Simulation summary

| compound | space group | case | method | density of states within about 0.4 eV of the Fermi level [states/eV per atom] |
|---|---|---|---|---|
| IrPt4Pd3 intermetallic | C2/m | point defect Pd_Ir^{×}, 32-atom simulation cell | HSE06 | 1.090 |